At the MACE-MPA-0 (machine-learned potential) level, CsPbInCl₆ [P312] shows a formation energy of -1.5 eV/atom. According to r2SCAN+rVV10 with HSE06 band edges, H in an interstitial position (Hᵢ) in SrS₃ [Aea2] (growth conditions giving the lowest defect formation energy) has a formation energy with Fermi level in mid gap of 0.56 eV. According to r2SCAN+rVV10 with HSE06 band edges, YOF (011̄2)/Ca₃SiO (110), fit 2 has a valence offset (film less substrate) of -5.20 eV and a conduction offset (film less substrate) of 0.910 eV. At the RPBE level, TiBr₄ [Pa3̄] (remark: it relaxed far from the starting structure) shows a calculated band gap of 2.9 eV. At the r2SCAN+SOC level, CsNH₂SO₃ [P2₁/c] shows a valence spin splitting of 0.00 meV, a valence spin splitting coefficient α of 0.00 eV Å, a conduction spin splitting of 0.00 meV and a conduction spin splitting coefficient α of 0.00 eV Å. According to r2SCAN+rVV10, CH₂N₄ [P1] has an electron mass (at 18° from [111]) of 1.3 m_e, an electron mass (at 4° from [1−11]) of 2.1 m_e and an electron mass (at 22° from a) of 4.8 m_e. According to DFT-HSE06, Rb-site Na (NaRb) (8-fold site) in Rb₄CdCl₆ [R3̄c] (1 out of 16) has a lattice constant a of 12.59 Å, a lattice constant c of 15.73 Å, a mean distance from the doped site to its 8 nearest neighbours of 3.283 Å and a change in volume per atom of -0.824 %. At the mTASK level, In₂Al₄PSb₅ [Cm] shows a calculated smallest direct gap of 1.308 eV. According to r2SCAN+rVV10, tetragonal YSi₂ (001) grown on Sc₂S₃ (111) has a shortest distance across of 2.24 Å and an interface dipole of -0.683 eV. According to DFT-r2SCAN, Ta2VMo3 [P4/mmm] has a calculated band gap with spin-orbit coupling of 0.00 eV. According to DFT-r2SCAN, Ba2ScHO3 [I4mm] (remark: without LO-TO splitting) has a highest zone-center phonon of 895 cm-1. At the DFT-r2SCAN level, La2O(CN2)2 [C2/c] shows an electronic permittivity of 4.33, an ionic permittivity of 9.72, a refractive index of 2.08, a birefringence of 0.279, a reflectance below the gap of 0.123 and an electronic polarisability of 15.7 Å³ per formula unit. According to r2SCAN+U, Mn₂MoO₆ [C2/m] has a magnetic moment of 0.0 μB/atom. According to DFT-r2SCAN, TmCo₂Ge₂ [I4/mmm] has an interband ε2 (3 eV) of 12 and an interband ε2 (5 eV) of 8.4. According to DFT-r2SCAN, a (111)-oriented surface of Ru₂NbIn [Fm3̄m] (outermost layer In, subsurface Ru) has a work function of 4.7 eV. According to Boltzmann equation in r2SCAN, Y2MnO4(AsO4) [I-4m2] (remark: without scattering by spins) has a ratio of the best direction's lattice thermal conductivity to the worst's at 300 K by the Boltzmann equation in r2SCAN of 1.53, a lattice thermal conductivity in its worst direction at 300 K by the Boltzmann equation in r2SCAN of 8.90 W/(m K) and a mean lattice thermal conductivity at 300 K by the Boltzmann equation in r2SCAN of 10.46 W/(m K). According to DFT-r2SCAN, weberite-type Gd₃NbO₇ [Cmcm] (remark: has imaginary modes; without LO-TO splitting) has a highest zone-center phonon of 832 cm-1. According to DFT-HSE06, CaF2 [Pnma] has a lowest optical phonon at the zone centre (negative if imaginary) of 84.47 cm⁻¹. According to DFT-r2SCAN, the (210) surface of Pt2TiO6 [Pnn2] has a surface energy of 1.5 J/m2. According to DFT-r2SCAN, HfNiZn₂ [Cmcm] has a width of hyperbolic range of 0.00 eV and a mean interband ε2 from 800 to 2500 nm of 37. According to DFT-r2SCAN, Ba₄PtF [Cmcm] has a bulk modulus of 18 GPa. At the DFT-PBEsol level, HgSb₂Se₂Cl₂ [C2/m] shows a lowest optical phonon at the zone centre (negative if imaginary) of 21.39 cm⁻¹. At the r2SCANh level, K₂PdHg₂Cl₈ [C2/m] shows a calculated band gap of 3.0 eV. At the DFT-r2SCAN level, Sr₂SnN₂ [Cmce] shows a shear modulus of 42.9 GPa, a Young's modulus of 105 GPa, a Poisson ratio of 0.23, a density of 5.30 g/cm³, a hydrostatic bulk modulus of 65.0 GPa and a universal anisotropy index of 0.03.